Calculated properties

Within r2SCAN+rVV10 shifted to the HSE06 gap, C12H44Cl6N6O4 (P-1) is found to have a refractive index in the long-wavelength limit of 1.61, an electronic contribution to the dielectric constant of 2.58, a refractive index at 589 nm of 1.62, an optical birefringence (λ → ∞) of 0.025, a double refraction for 589 nm light of 0.026 and an Abbe number of 59.
Within r2SCAN+rVV10 shifted to the HSE06 gap, orthorhombic ordered AuI0.25Cl0.75 (Cmm2, orthorhombic) is found to have a refractive index in the long-wavelength limit of 2.38, an electronic contribution to the dielectric constant of 5.65, a refractive index at 589 nm of 2.52, an optical birefringence (λ → ∞) of 0.117, a double refraction for 589 nm light of 0.183 and a photon energy hν at the 1 per micron onset of direct absorption of 3.09 eV.
Within r2SCAN shifted to the HSE06 gap, Bi2W2O9 (Pbcn) is found to have a refractive index in the long-wavelength limit of 2.33, an electronic contribution to the dielectric constant of 5.45, a refractive index at 589 nm of 2.43, an optical birefringence (λ → ∞) of 0.074, a double refraction for 589 nm light of 0.093 and an Abbe number of 20.
Within r2SCAN shifted to the HSE06 gap, Nb2RuPtSn2 (I-42d) is found to have a refractive index in the long-wavelength limit of 4.40, an electronic contribution to the dielectric constant of 19.4, a refractive index at 589 nm of 6.63, an optical birefringence (λ → ∞) of 0.007, a double refraction for 589 nm light of 0.268 and a photon energy hν at the 1 per micron onset of direct absorption of 1.61 eV.
monoclinic Na2S2O5 (P21/c, monoclinic) was studied in r2SCAN shifted to the HSE06 gap, where its refractive index in the long-wavelength limit equals 1.64, its electronic contribution to the dielectric constant equals 2.70, its refractive index at 589 nm equals 1.67, its optical birefringence (λ → ∞) equals 0.178, its double refraction for 589 nm light equals 0.216 and its Abbe number equals 30.
monoclinic AgRuF5 (C2/c, monoclinic) was studied in r2SCAN shifted to the HSE06 gap, where its refractive index in the long-wavelength limit equals 1.84, its electronic contribution to the dielectric constant equals 3.39, its refractive index at 589 nm equals 1.97, its optical birefringence (λ → ∞) equals 0.146, its double refraction for 589 nm light equals 0.191 and its photon energy hν at the 1 per micron onset of direct absorption equals 2.38 eV.
cubic Pb2YSbO6 (Fm-3m, cubic) was studied in r2SCAN shifted to the HSE06 gap, where its refractive index in the long-wavelength limit equals 2.28, its electronic contribution to the dielectric constant equals 5.22, its refractive index at 589 nm equals 2.37, its Abbe number equals 19, its photon energy hν at the 1 per micron onset of direct absorption equals 3.67 eV and its calculated energy difference ΔE (absorption onset minus band gap) equals 0.06 eV.
Within r2SCAN+U shifted to the HSE06 gap, orthorhombic BaLa4Cr4TiO15 (Cmmm, orthorhombic) is found to have a refractive index in the long-wavelength limit of 2.26, an electronic contribution to the dielectric constant of 5.09, a refractive index at 589 nm of 2.33, an optical birefringence (λ → ∞) of 0.020, a double refraction for 589 nm light of 0.028 and an Abbe number of 23.
tetragonal FeVSbO6 (P42nm, tetragonal) was studied in r2SCAN+U shifted to the HSE06 gap, where its refractive index in the long-wavelength limit equals 2.26, its electronic contribution to the dielectric constant equals 5.10, its refractive index at 589 nm equals 2.36, its optical birefringence (λ → ∞) equals 0.099, its double refraction for 589 nm light equals 0.102 and its Abbe number equals 16.
K3Er3ZrSe8 (R-3m) was studied in r2SCAN+rVV10 shifted to the HSE06 gap, where its refractive index in the long-wavelength limit equals 2.37, its electronic contribution to the dielectric constant equals 5.63, its refractive index at 589 nm equals 2.62, its optical birefringence (λ → ∞) equals 0.202, its double refraction for 589 nm light equals 0.349 and its photon energy hν at the 1 per micron onset of direct absorption equals 2.32 eV.
monoclinic RbCuWS4 (P21/m, monoclinic) was studied in r2SCAN+rVV10 shifted to the HSE06 gap, where its refractive index in the long-wavelength limit equals 2.38, its electronic contribution to the dielectric constant equals 5.66, its refractive index at 589 nm equals 2.61, its optical birefringence (λ → ∞) equals 0.277, its double refraction for 589 nm light equals 0.358 and its photon energy hν at the 1 per micron onset of direct absorption equals 2.68 eV.
IrH7F12 (C2/m) was studied in r2SCAN+rVV10 shifted to the HSE06 gap, where its refractive index in the long-wavelength limit equals 1.53, its electronic contribution to the dielectric constant equals 2.35, its refractive index at 589 nm equals 1.55, its optical birefringence (λ → ∞) equals 0.044, its double refraction for 589 nm light equals 0.053 and its photon energy hν at the 1 per micron onset of direct absorption equals 3.10 eV.
rhombohedral CdGaSbTe (R3m, rhombohedral) was studied in r2SCAN+rVV10 shifted to the HSE06 gap, where its refractive index in the long-wavelength limit equals 3.32, its electronic contribution to the dielectric constant equals 11.0, its refractive index at 589 nm equals 3.86, its optical birefringence (λ → ∞) equals 0.147, its double refraction for 589 nm light equals 0.070 and its photon energy hν at the 1 per micron onset of direct absorption equals 0.75 eV.
Within r2SCAN shifted to the HSE06 gap, K3Ho2YO6 (C2/m) is found to have a refractive index in the long-wavelength limit of 1.80, an electronic contribution to the dielectric constant of 3.23, a refractive index at 589 nm of 1.82, an optical birefringence (λ → ∞) of 0.068, a double refraction for 589 nm light of 0.073 and an Abbe number of 44.
Within r2SCAN+rVV10 shifted to the HSE06 gap, C16H12N2O5Zn (P21) is found to have a refractive index in the long-wavelength limit of 1.84, an electronic contribution to the dielectric constant of 3.40, a refractive index at 589 nm of 1.92, an optical birefringence (λ → ∞) of 0.378, a double refraction for 589 nm light of 0.462 and an Abbe number of 14.
monoclinic LiPaICl4 (C2/m, monoclinic) was studied in r2SCAN+rVV10 shifted to the HSE06 gap, where its refractive index in the long-wavelength limit equals 1.83, its electronic contribution to the dielectric constant equals 3.36, its refractive index at 589 nm equals 1.87, its optical birefringence (λ → ∞) equals 0.121, its double refraction for 589 nm light equals 0.135 and its Abbe number equals 26.
Within r2SCAN+rVV10 shifted to the HSE06 gap, NH4Gd(C2O4)2·H2O (P2/c) is found to have a refractive index in the long-wavelength limit of 1.62, an electronic contribution to the dielectric constant of 2.61, a refractive index at 589 nm of 1.64, an optical birefringence (λ → ∞) of 0.101, a double refraction for 589 nm light of 0.110 and an Abbe number of 49.
orthorhombic Al4SnTe7 (Pmn21, orthorhombic) was studied in r2SCAN+rVV10 shifted to the HSE06 gap, where its refractive index in the long-wavelength limit equals 2.76, its electronic contribution to the dielectric constant equals 7.60, its refractive index at 589 nm equals 3.12, its optical birefringence (λ → ∞) equals 0.068, its double refraction for 589 nm light equals 0.162 and its photon energy hν at the 1 per micron onset of direct absorption equals 2.37 eV.
Within r2SCAN+rVV10 shifted to the HSE06 gap, Rb2In2Sb2O (C2/m) is found to have a refractive index in the long-wavelength limit of 2.86, an electronic contribution to the dielectric constant of 8.15, a refractive index at 589 nm of 3.62, an optical birefringence (λ → ∞) of 0.596, a double refraction for 589 nm light of 1.515 and a photon energy hν at the 1 per micron onset of direct absorption of 1.48 eV.
Within r2SCAN shifted to the HSE06 gap, monoclinic BaLaF5 (C2/c, monoclinic) is found to have a refractive index in the long-wavelength limit of 1.54, an electronic contribution to the dielectric constant of 2.38, a refractive index at 589 nm of 1.55, an optical birefringence (λ → ∞) of 0.019, a double refraction for 589 nm light of 0.020 and an Abbe number of 95.
Within r2SCAN+rVV10 shifted to the HSE06 gap, rhombohedral RbYBe2Cl8 (R-3, rhombohedral) is found to have a refractive index in the long-wavelength limit of 1.73, an electronic contribution to the dielectric constant of 2.98, a refractive index at 589 nm of 1.75, an optical birefringence (λ → ∞) of 0.007, a double refraction for 589 nm light of 0.009 and an Abbe number of 44.
Within r2SCAN+U shifted to the HSE06 gap, orthorhombic MgTiO(BO3) (Pmc21, orthorhombic) is found to have a refractive index in the long-wavelength limit of 1.83, an electronic contribution to the dielectric constant of 3.35, a refractive index at 589 nm of 1.86, an optical birefringence (λ → ∞) of 0.047, a double refraction for 589 nm light of 0.060 and an Abbe number of 30.
Within r2SCAN shifted to the HSE06 gap, monoclinic Rb2Tl3NpO6 (C2/m, monoclinic) is found to have a refractive index in the long-wavelength limit of 2.13, an electronic contribution to the dielectric constant of 4.52, a refractive index at 589 nm of 2.22, an optical birefringence (λ → ∞) of 0.086, a double refraction for 589 nm light of 0.093 and a photon energy hν at the 1 per micron onset of direct absorption of 3.18 eV.
monoclinic Pb4Zr3TiO12 (Pm, monoclinic) was studied in r2SCAN shifted to the HSE06 gap, where its refractive index in the long-wavelength limit equals 2.33, its electronic contribution to the dielectric constant equals 5.41, its refractive index at 589 nm equals 2.41, its optical birefringence (λ → ∞) equals 0.046, its double refraction for 589 nm light equals 0.055 and its Abbe number equals 22.